Calculations on monoclinic Al2 Ga2 N5 Y1 in Cm, No. 8 with SevenNet-0 (machine-learned potential) yield a cell volume (20 atoms) of 204.5 Å³ and a volume per atom of 10.22 Å³.
With MACE-MPA-0 (machine-learned potential), we obtain for monoclinic K2 Li1 Na1 O4 Pb1 in Cm, No. 8 a volume of the conventional unit cell of 285.7 Å³ and a number of atoms in the cell of 18.
Calculations on triclinic C26H26S2 in P-1, No. 2 with rVV10 yield a unit cell volume (54 atoms) of 489.0 Å³.
With r²SCAN, at 300 K with vibrations, we obtain for Rh in Fm-3m a unit cell volume of 55.32 Å³, a number of atoms in the cell of 4 and a volume per atom of 13.83 Å³.
Calculations on cubic ordered Zn0.75Cd0.25Te in P-43m, No. 215 with GGA-PBE yield a unit cell volume (8 atoms) of 248.8 Å³.
With SOGGA, we obtain for trigonal As1 Sb1 Y2 in P3m1, No. 156 a volume of the unit cell of 210.4 Å³, a number of formula units Z of 2 and a volume per atom of 26.30 Å³.
Calculations on monoclinic Ag2 Ba2 Hf1 Se5 in C2/m, No. 12 with r²SCAN+rVV10 yield a unit cell volume (20 atoms) of 526.6 Å³ and a volume per atom of 26.33 Å³.
Calculations on AuIn2 in Fm-3m with GGA-PBE yield a volume of the unit cell (12 atoms) of 299.2 Å³.
With MACE-MPA-0 (machine-learned potential), we obtain for BaYMn2O6 in P4/mmm a volume of the conventional unit cell of 120.2 Å³ and a number of atoms in the cell of 10.
Calculations on SnGeO2 in Cm with rev-vdW-DF2 yield a unit cell volume of 265.0 Å³ and a number of atoms in the cell of 16.
With GFN1-xTB (tight binding), we obtain for triclinic Al1 As2 Ga2 P1 in P1, No. 1 a unit cell volume (Z = 3) of 410.0 Å³.
Calculations on monoclinic P1 Si1 Tc1 in Cm, No. 8 with r²SCAN yield a unit cell volume (Z = 4) of 168.8 Å³.
With r²SCAN+rVV10, we obtain for cubic F6 Pd1 Tl2 in Fm-3m, No. 225 a conventional cell volume (Z = 4) of 596.2 Å³.
Calculations on orthorhombic Nb1 Pt2 Rh2 Ti1 Zn2 in C222, No. 21 with r²SCAN yield a cell volume (16 atoms) of 233.6 Å³ and a volume per atom of 14.60 Å³.
Calculations on trigonal Bi1 Cu1 Pd1 Sn1 in P3m1, No. 156 with r²SCAN+rVV10 yield a volume of the unit cell (Z = 1) of 81.91 Å³.
Calculations on tetragonal C1 Co1 O2 Sr1 in P4/mmm, No. 123 with PET-OMat-S (machine-learned potential) yield a unit cell volume of 60.13 Å³ and a number of atoms in the cell of 5.